Calculated properties

When lithium strontium aluminum fluoride (LiSAF) is calculated with DFT-r2SCAN, the atomic volume is 13 A^3/atom.

When monoclinic Li<sub>2</sub>NiMoO<sub>4</sub> (lithium nickel molybdenum oxide) (space group P2/c, #13) is calculated with r2SCAN+U, the E<sub>form</sub> is -1.9 eV per atom.